DFT results

Formula & Symmetry & Case & Functional & Result & experiment \\
\hline
InGa5AlP7 & R3m & on the lattice of InGa5AlAs7 & PET-MAD-S 1.6 (machine-learned potential) & lowest optical phonon at the zone centre (negative if imaginary) 40.02 cm⁻¹ & - \\
Ca3P2O8 & C2/m & - & r2SCAN+D3(BJ)-ATM & lowest optical phonon at the zone centre (negative if imaginary) -44.07 cm⁻¹; mean electronic relative permittivity 3.044; long-wavelength refractive index (mean over directions) 1.745 & Ca3P2O8 (β (whitlockite), R3c): refractive index = 1.629 (at 589 nm) \\
InLa$_{3}$Cd$_{2}$ & P4/mmm & - & DFT-PBEsol & lowest optical phonon at the zone centre (negative if imaginary) 55.65 cm⁻¹ & - \\
AuFe$_{4}$Zr & F-43m & - & MACE-MPA-0 (machine-learned potential) & lowest optical phonon at the zone centre (negative if imaginary) 98.18 cm⁻¹ & - \\